{"formula": "C22H26N4O2S2", "sg": "P-1", "xc": "r²SCAN+rVV10", "electron effective mass for density of states calculations [mₑ]": 6.8, "electron effective density of states (Nc) at 300 K [per cm³]": 4.4e+20, "energy difference between the first and second conduction bands [eV]": 0.02, "effective mass of a hole (m*h) [mₑ]": 34, "DOS effective mass m*_DOS (holes) [mₑ]": 12, "Nv at 300 K [per cm³]": 1.1e+21}
{"formula": "SrLaAgSe2S", "sg": "No. 63", "xc": "r²SCAN+rVV10", "electron effective mass for density of states calculations [mₑ]": 0.85, "electron effective density of states (Nc) at 300 K [per cm³]": 2e+19, "energy difference between the first and second conduction bands [eV]": 0.19, "effective mass of a hole (m*h) [mₑ]": 1.2, "DOS effective mass m*_DOS (holes) [mₑ]": 1.3, "Nv at 300 K [per cm³]": 3.6e+19}
{"formula": "C20H14Te2", "sg": "No. 15", "xc": "r²SCAN+rVV10", "electron effective mass for density of states calculations [mₑ]": 10, "electron effective density of states (Nc) at 300 K [per cm³]": 8.5e+20, "energy difference between the first and second conduction bands [eV]": 0.00, "effective mass of a hole (m*h) [mₑ]": 5.5, "DOS effective mass m*_DOS (holes) [mₑ]": 7.2, "Nv at 300 K [per cm³]": 4.9e+20}
{"formula": "Pb(HF)2(AsF6)2", "sg": "No. 2", "xc": "r²SCAN+rVV10", "electron effective mass for density of states calculations [mₑ]": 2.6, "electron effective density of states (Nc) at 300 K [per cm³]": 1e+20, "energy difference between the first and second conduction bands [eV]": 0.37, "effective mass of a hole (m*h) [mₑ]": 10, "DOS effective mass m*_DOS (holes) [mₑ]": 16, "Nv at 300 K [per cm³]": 1.6e+21}
{"formula": "TlCuPO4", "sg": "No. 15", "xc": "DFT (r2SCAN)", "electron effective mass for density of states calculations [mₑ]": 16, "electron effective density of states (Nc) at 300 K [per cm³]": 1.6e+21, "energy offset of the next same-spin conduction band [eV]": 0.00, "effective mass of a hole (m*h) [mₑ]": 3.9, "DOS effective mass m*_DOS (holes) [mₑ]": 7.3, "Nv at 300 K [per cm³]": 5e+20}
{"formula": "KLiMoO4·H2O", "sg": "Pbca", "xc": "DFT (r2SCAN)", "electron effective mass for density of states calculations [mₑ]": 12, "electron effective density of states (Nc) at 300 K [per cm³]": 1e+21, "energy difference between the first and second conduction bands [eV]": 0.00, "effective mass of a hole (m*h) [mₑ]": 12, "DOS effective mass m*_DOS (holes) [mₑ]": 11, "Nv at 300 K [per cm³]": 9e+20}
{"formula": "Cs2K2Cd3O5", "sg": "No. 2", "xc": "DFT (r2SCAN)", "electron effective mass for density of states calculations [mₑ]": 0.36, "electron effective density of states (Nc) at 300 K [per cm³]": 5.4e+18, "energy difference between the first and second conduction bands [eV]": 1.93, "effective mass of a hole (m*h) [mₑ]": 4.6, "DOS effective mass m*_DOS (holes) [mₑ]": 6.3, "Nv at 300 K [per cm³]": 4e+20}
{"formula": "TbMo2SbO9", "sg": "No. 15", "xc": "DFT (r2SCAN)", "electron effective mass for density of states calculations [mₑ]": 3.3, "electron effective density of states (Nc) at 300 K [per cm³]": 1.5e+20, "energy difference between the first and second conduction bands [eV]": 0.03, "effective mass of a hole (m*h) [mₑ]": 13, "DOS effective mass m*_DOS (holes) [mₑ]": 8.3, "Nv at 300 K [per cm³]": 6e+20}
{"formula": "CsAuI2Br", "sg": "I4/mmm", "xc": "r²SCAN+rVV10", "electron effective mass for density of states calculations [mₑ]": 1.4, "electron effective density of states (Nc) at 300 K [per cm³]": 4e+19, "energy difference between the first and second conduction bands [eV]": 2.01, "effective mass of a hole (m*h) [mₑ]": 0.19, "DOS effective mass m*_DOS (holes) [mₑ]": 0.84, "Nv at 300 K [per cm³]": 1.9e+19}
{"formula": "RbGa3Br8", "sg": "No. 12", "xc": "r²SCAN+rVV10", "electron effective mass for density of states calculations [mₑ]": 3.4, "electron effective density of states (Nc) at 300 K [per cm³]": 1.6e+20, "energy difference between the first and second conduction bands [eV]": 0.11, "effective mass of a hole (m*h) [mₑ]": 4.2, "DOS effective mass m*_DOS (holes) [mₑ]": 9.3, "Nv at 300 K [per cm³]": 7.1e+20}
{"formula": "MgIrF6", "sg": "No. 148", "xc": "DFT (r2SCAN)", "electron effective mass for density of states calculations [mₑ]": 7.2, "electron effective density of states (Nc) at 300 K [per cm³]": 4.8e+20, "energy offset of the next same-spin conduction band [eV]": 2.90, "energy offset to the CBM of the other spin channel [eV]": 2.61, "effective mass of a hole (m*h) [mₑ]": 15, "DOS effective mass m*_DOS (holes) [mₑ]": 19}
{"formula": "C6H18B3Cl6N3Si3", "sg": "No. 161", "xc": "r²SCAN+rVV10", "electron effective mass for density of states calculations [mₑ]": 1.4, "electron effective density of states (Nc) at 300 K [per cm³]": 4.3e+19, "energy difference between the first and second conduction bands [eV]": 0.00, "effective mass of a hole (m*h) [mₑ]": 24, "DOS effective mass m*_DOS (holes) [mₑ]": 16, "Nv at 300 K [per cm³]": 1.6e+21}
{"formula": "ordered CuI0.5Br0.25Cl0.25", "sg": "No. 121", "xc": "DFT (r2SCAN)", "electron effective mass for density of states calculations [mₑ]": 0.22, "electron effective density of states (Nc) at 300 K [per cm³]": 2.6e+18, "energy difference between the first and second conduction bands [eV]": 2.04, "effective mass of a hole (m*h) [mₑ]": 1.2, "DOS effective mass m*_DOS (holes) [mₑ]": 2.5, "Nv at 300 K [per cm³]": 1e+20}
{"formula": "Ga2Se2S", "sg": "Cc", "xc": "DFT (r2SCAN)", "electron effective mass for density of states calculations [mₑ]": 0.23, "electron effective density of states (Nc) at 300 K [per cm³]": 2.7e+18, "energy difference between the first and second conduction bands [eV]": 0.39, "effective mass of a hole (m*h) [mₑ]": 1.2, "DOS effective mass m*_DOS (holes) [mₑ]": 1.9, "Nv at 300 K [per cm³]": 6.8e+19}
{"formula": "ZnMnBr4", "sg": "R-3m", "xc": "r²SCAN+U+rVV10", "electron effective mass for density of states calculations [mₑ]": 3.2, "electron effective density of states (Nc) at 300 K [per cm³]": 1.4e+20, "energy offset of the next same-spin conduction band [eV]": 0.00, "effective mass of a hole (m*h) [mₑ]": 2.4, "DOS effective mass m*_DOS (holes) [mₑ]": 4.0, "Nv at 300 K [per cm³]": 2e+20}
{"formula": "TlIr(SO4)2", "sg": "No. 147", "xc": "DFT (r2SCAN)", "electron effective mass for density of states calculations [mₑ]": 17, "electron effective density of states (Nc) at 300 K [per cm³]": 1.7e+21, "energy difference between the first and second conduction bands [eV]": 0.00, "effective mass of a hole (m*h) [mₑ]": 30, "DOS effective mass m*_DOS (holes) [mₑ]": 29, "Nv at 300 K [per cm³]": 3.9e+21}